When rubidium hexafluorozirconate [P$\bar{3}$m1, no. 164] is calculated with r2SCAN meta-GGA, the cell volume is 154.8 Å³, the number of atoms in the cell is 9 and the volume per atom is 17.20 Å³.
We ran PET-OMat-S (machine-learned potential) on TiWCo5Pt [Pmm2] and found that its cell volume is 97.55 Å³, its number of atoms in the cell is 8 and its volume per atom is 12.19 Å³.
We ran r2SCAN meta-GGA on DyMoB$_{4}$ [Pbam, no. 55] and found that its cell volume (24 atoms) is 253.0 Å³.
When FeClF [P4$_{2}$/mmc, no. 131] is calculated with r²SCAN+U, the cell volume (6 atoms) is 101.9 Å³ and the volume per atom is 16.99 Å³.
When YBO$_{2}$Se [Cmc2$_{1}$, no. 36] is calculated with r2SCAN meta-GGA, the cell volume (20 atoms) is 388.1 Å³.
When Zr$_{4}$Nb$_{2}$N$_{3}$ [C2/m, no. 12] is calculated with DFT (PBE), the cell volume is 272.3 Å³ and the number of formula units Z is 2.
When CaLaPt$_{2}$Si$_{4}$ [Amm2, no. 38] is calculated with r2SCAN meta-GGA, the cell volume (16 atoms) is 307.2 Å³ and the volume per atom is 19.20 Å³.
When LaAu$_{6}$Si$_{2}$ [P4/mmm, no. 123] is calculated with SevenNet-l3i5 (machine-learned potential), the cell volume is 174.7 Å³, the number of formula units Z is 1 and the volume per atom is 19.41 Å³.
We ran SevenNet-l3i5+D3(BJ) (machine-learned potential) on CdHgZn$_{2}$Se$_{4}$ [Pm, no. 6] and found that its cell volume is 205.9 Å³ and its number of formula units Z is 1.
When PbGeF6 [R-3] is calculated with r²SCAN+rVV10, the cell volume (hexagonal axes, Z = 3) is 294.2 Å³.
We ran SG4 on MoW$_{3}$ [Fm$\bar{3}$m, no. 225] and found that its cell volume (16 atoms) is 250.5 Å³.
We ran r2SCAN meta-GGA on SnTaNbO$_{6}$ [Cm, no. 8] and found that its cell volume (Z = 2) is 267.6 Å³ and its volume per atom is 14.87 Å³.
When Ca4Fe4P4C3N [I4mm] is calculated with DFT (PBEsol), the cell volume (32 atoms) is 439.9 Å³.
When Cd$_{2}$Ga$_{2}$O$_{5}$ [R3m, no. 160] is calculated with MACE-MPA-0+D3(BJ) (machine-learned potential), the cell volume (hexagonal axes, Z = 3) is 347.3 Å³.
When Cs$_{2}$Cd$_{2}$SnTe$_{4}$ [C2/m, no. 12] is calculated with DFT-LDA, the cell volume is 621.5 Å³, the number of atoms in the cell is 18 and the volume per atom is 34.53 Å³.
We ran revPBE on IrPd [P4/mmm] and found that its cell volume (2 atoms) is 29.88 Å³ and its volume per atom is 14.94 Å³.